DFT results

formula & space group & functional & result \\
\hline
Ba2RuIr3O12 & Cm & r2SCAN & field gradient Vzz (Ru) 2.37 ×10²¹ V/m²; quadrupole coupling size (Ru) 26.3 MHz; highest NQR line (Ru) 7.86 MHz \\
YTi$_2$Sn & #63 & r2SCAN & field gradient Vzz (Y) -0.99 ×10²¹ V/m²; field gradient's asymmetry (Y) 0.09; field gradient Vzz (Sn) 3.46 ×10²¹ V/m²; field gradient's asymmetry (Sn) 0.07 \\
Sc$_4$Ag$_2$GaAl & #166 & r2SCAN & field gradient Vzz (Ag) 0.63 ×10²¹ V/m²; field gradient's asymmetry (Ag) 0.00; field gradient Vzz (Ga) 0.22 ×10²¹ V/m²; field gradient's asymmetry (Ga) 0.00; quadrupole coupling size (Ga) 0.899 MHz; highest NQR line (Ga) 0.450 MHz \\
RhAsO$_4$ & #109 & r2SCAN & field gradient Vzz (Rh) 7.09 ×10²¹ V/m²; field gradient's asymmetry (Rh) 0.51; field gradient Vzz (As) 10.6 ×10²¹ V/m²; field gradient's asymmetry (As) 0.30; quadrupole coupling size (As) 79.4 MHz; highest NQR line (As) 40.3 MHz \\